First-principles data

According to optB88-vdW, Fe₂(SeO₃)₃ (ferric selenite) in #176 has a unit cell volume (28 atoms) of 397.9 Å³.
According to DFT (r2SCAN), RuPdIn2 in P4/mmm has a unit cell volume (4 atoms) of 67.44 Å³ and a volume per atom of 16.86 Å³.
At the DFT-PBE level, Pb₂O₃ (lead sesquioxide) in #14 shows a unit cell volume of 327.4 Å³ and a number of atoms in the cell of 20.
At the DFT-PBEsol level, Ni₇Pd₉ in #139 (remark: doubtful) shows a unit cell volume (32 atoms) of 412.4 Å³.
According to DFT-PBEsol, K₂Si₄O₉ (potassium tetrasilicate) in #176 has a unit cell volume (30 atoms) of 363.0 Å³.
At the PET-MAD-S 1.6 (machine-learned potential) level, K₂Sb₂STe₂Se in #1 shows a unit cell volume (8 atoms) of 292.1 Å³ and a volume per atom of 36.51 Å³.
According to hybrid DFT (HSE06), Li₂SrTiO₄ in #152 has a unit cell volume (Z = 3) of 295.4 Å³ and a volume per atom of 12.31 Å³.
According to SevenNet-0 (machine-learned potential), Pd8Pb3Si in P-6m2 has a unit cell volume (12 atoms) of 212.5 Å³ and a volume per atom of 17.71 Å³.
According to DFT (r2SCAN), Al₃B₃P₄As₂ in #156 has a volume of the conventional unit cell (Z = 1) of 200.4 Å³.
According to DFT (r2SCAN), Zn₄GaAl₅ in #12 has a volume of the conventional unit cell of 319.2 Å³, a number of formula units Z of 2 and a volume per atom of 15.96 Å³.
According to r²SCAN+rVV10, Tl₄PbTe₃ in #140 has a unit cell volume of 1034 Å³ and a number of atoms in the cell of 32.
At the rVV10 level, SnWS4 in P2/m shows a cell volume of 131.6 Å³ and a number of formula units Z of 1.